Calculations on melanotekite (Pb2Fe2Si2O9) (element: O) with r2SCAN, with a core hole yield a mean O 1s BE (with core hole) of 529.13 eV and a maximum O 1s BE difference between sites of 2.01 eV.